With PBEsol, we obtain for Sc4SnBiTe2 in P2/m a volume of 25 Å³ per atom.